Computed values

| Formula | Symmetry | Case | Functional | Remark | Result | observed |
|---|---|---|---|---|---|---|
| Sc-V-Ru compound Sc3VRu4 | P4/mmm | - | r²SCAN | metallic, and in good metals electrons carry most of the heat | electronic thermal conductivity by Wiedemann Franz at 300 K 110 W/(m K); bulk over shear modulus 2.26; longitudinal sound speed 5.95 km/s; transverse sound speed 3.14 km/s; mean sound speed 3.51 km/s; Debye temperature 419 K; minimum lattice thermal conductivity 1.1 W/(m K) | - |
| Au-Al compound AuAl | P21/m | T = 300 K | r²SCAN | metallic, and in good metals electrons carry most of the heat; the lattice part leaves out scattering by electrons, so may be too high | electronic thermal conductivity by Wiedemann Franz at 300 K (PBEsol) 69 W/(m K); lattice thermal conductivity (a) 3.6 W/(m K); lattice thermal conductivity (b) 2.0 W/(m K); lattice thermal conductivity (c) 2.0 W/(m K) | - |
| A7 P | - | T = 300 K | r²SCAN+rVV10 | metallic, and in good metals electrons carry most of the heat; the lattice part leaves out scattering by electrons, so may be too high | electronic thermal conductivity by Wiedemann Franz at 300 K (r2SCAN) 19 W/(m K); lattice thermal conductivity within one 100 nm grain (a) 24 W/(m K); lattice thermal conductivity within one 100 nm grain (b) 24 W/(m K); lattice thermal conductivity within one 100 nm grain (c) 6.9 W/(m K) | - |
| Y-Sc-Zn compound YSc3Zn4 | P4/mmm | - | r²SCAN | metallic, and in good metals electrons carry most of the heat | electronic thermal conductivity by Wiedemann Franz at 300 K 22 W/(m K); bulk over shear modulus 1.69; longitudinal sound speed 5.18 km/s; transverse sound speed 2.98 km/s; mean sound speed 3.31 km/s; Debye temperature 366 K; minimum lattice thermal conductivity 0.85 W/(m K) | - |
| ZrCuSiP | P4/nmm | - | r²SCAN | metallic, and in good metals electrons carry most of the heat | electronic thermal conductivity by Wiedemann Franz at 300 K 47 W/(m K); bulk over shear modulus 1.51; longitudinal sound speed 6.86 km/s; transverse sound speed 4.07 km/s; mean sound speed 4.50 km/s; Debye temperature 541 K; minimum lattice thermal conductivity 1.4 W/(m K) | - |
| Ta-Fe-Ru compound TaFeRu2 | Fm-3m | - | r²SCAN | metallic, and in good metals electrons carry most of the heat | electronic thermal conductivity by Wiedemann Franz at 300 K (PBEsol) 46 W/(m K); bulk over shear modulus 2.08; longitudinal sound speed 5.76 km/s; transverse sound speed 3.12 km/s; mean sound speed 3.48 km/s; Debye temperature 425 K; minimum lattice thermal conductivity 1.1 W/(m K) | - |
| CrB-type MnB | - | - | r²SCAN | metallic, and in good metals electrons carry most of the heat | electronic thermal conductivity by Wiedemann Franz at 300 K (PBEsol) 39 W/(m K); bulk over shear modulus 1.29; longitudinal sound speed 8.88 km/s; transverse sound speed 5.49 km/s; mean sound speed 6.05 km/s; Debye temperature 889 K; minimum lattice thermal conductivity 2.7 W/(m K) | MnB (Pnma): Debye temperature = 356 K (calorimetric, low-temperature specific heat) |
| scandium copper zinc silicide (Sc3CuZn3Si2) | P-62m | - | r²SCAN | metallic, and in good metals electrons carry most of the heat | electronic thermal conductivity by Wiedemann Franz at 300 K 29 W/(m K); bulk over shear modulus 1.39; longitudinal sound speed 6.39 km/s; transverse sound speed 3.88 km/s; mean sound speed 4.28 km/s; Debye temperature 505 K; minimum lattice thermal conductivity 1.2 W/(m K) | - |
| ZrSi2 | Cmmm | - | r²SCAN | metallic, and in good metals electrons carry most of the heat | electronic thermal conductivity by Wiedemann Franz at 300 K 28 W/(m K); bulk over shear modulus 1.33; longitudinal sound speed 7.36 km/s; transverse sound speed 4.51 km/s; mean sound speed 4.98 km/s; Debye temperature 577 K; minimum lattice thermal conductivity 1.4 W/(m K) | ZrSi2 (Cmcm): Debye temperature = 678 K |
| Nb5Si3 | I4/mcm | - | r²SCAN | metallic, and in good metals electrons carry most of the heat | electronic thermal conductivity by Wiedemann Franz at 300 K 29 W/(m K); bulk over shear modulus 1.79; longitudinal sound speed 7.02 km/s; transverse sound speed 3.97 km/s; mean sound speed 4.42 km/s; Debye temperature 522 K; minimum lattice thermal conductivity 1.3 W/(m K) | - |
| Sr-Y-Au-Zn compound SrYAu2Zn2 | P-3m1 | - | r²SCAN | metallic, and in good metals electrons carry most of the heat | electronic thermal conductivity by Wiedemann Franz at 300 K 32 W/(m K); bulk over shear modulus 3.37; longitudinal sound speed 3.28 km/s; transverse sound speed 1.51 km/s; mean sound speed 1.70 km/s; Debye temperature 179 K; minimum lattice thermal conductivity 0.44 W/(m K) | - |
| ordered Ta0.5Nb0.5W2 | P-3m1 | - | r²SCAN | metallic, and in good metals electrons carry most of the heat | electronic thermal conductivity by Wiedemann Franz at 300 K 180 W/(m K); bulk over shear modulus 2.49; longitudinal sound speed 4.98 km/s; transverse sound speed 2.55 km/s; mean sound speed 2.85 km/s; Debye temperature 334 K; minimum lattice thermal conductivity 0.87 W/(m K) | - |